DFT results

According to r2SCAN, for the best-conducting or the mean polarisation, ScAlGe (Cmcm) (remark: above a zero of ε1 at 0.76 eV that is too damped to count) has a lowest plasmon energy for the most conductive or the average polarisation of 16.18 eV.